| Crystal | Space group | Functional | Result |
|---|---|---|---|
| palladium(IV) oxide | R-3m, No. 166 | r2SCAN+rVV10 | max. phonon frequency 640 1/cm; highest zone-centre LO frequency 640 1/cm; centroid of the phonon DOS 424 1/cm; Debye temperature from the first moment of the phonon density of states 813 K; largest gap in the phonon spectrum 73 1/cm; zero-point energy 78.8 meV atom⁻¹ |
| Ga4SnO8 | C2/m, No. 12 | r2SCAN | ratio of bulk modulus to shear modulus 2.27; v_l 6.71 km s⁻¹; speed of sound (transverse waves) 3.53 km s⁻¹; average speed of sound 3.95 km s⁻¹; characteristic Debye temperature Θ 520 K; theoretical minimum κ_L 1.5 W m⁻¹ K⁻¹ |
| La4N2TeSe2 | C2/m | r2SCAN+rVV10 shifted to the HSE06 gap | refractive index n for 589 nm light polarised at 45° to the c axis 2.82; index of refraction along b at a wavelength of 589 nm 2.88; n(589 nm) at 16° from the a axis 2.94 |
| FrSbCl4 | C2/m, No. 12 | r2SCAN+SOC | E_g (r2SCAN+SOC) 3.66 eV |